1. CsBaCo2Br8 [P-1]: r²SCAN+U+rVV10 absolute value of the nuclear quadrupole coupling constant of barium 21.4 MHz, highest NQR transition frequency for Ba 11.0 MHz, electric field gradient Vzz at Co -3.21 ×10²¹ V/m², Co-site field-gradient asymmetry parameter 0.46, absolute value of the nuclear quadrupole coupling constant of cobalt 32.6 MHz, highest NQR transition frequency for Co 6.84 MHz
2. monoclinic C₄H₈Cl₂CuN₂O₄ [No. 15]: r²SCAN+rVV10 absolute value of the nuclear quadrupole coupling constant of copper 70.2 MHz, highest NQR transition frequency for Cu 35.4 MHz, electric field gradient Vzz at Cl 12.1 ×10²¹ V/m², Cl-site field-gradient asymmetry parameter 0.10, absolute value of the nuclear quadrupole coupling constant of chlorine 24.0 MHz, highest NQR transition frequency for Cl 12.0 MHz
3. orthorhombic CeHf₂MoO₈ [No. 65]: r²SCAN+U absolute value of the nuclear quadrupole coupling constant of molybdenum 9.39 MHz, highest NQR transition frequency for Mo 2.80 MHz
4. SrCaGa2Si2 [P63/mmc]: DFT (r2SCAN) absolute value of the nuclear quadrupole coupling constant of calcium 1.23 MHz, highest NQR transition frequency for Ca 0.263 MHz, electric field gradient Vzz at Ga 3.57 ×10²¹ V/m², Ga-site field-gradient asymmetry parameter 0.00, absolute value of the nuclear quadrupole coupling constant of gallium 14.8 MHz, highest NQR transition frequency for Ga 7.39 MHz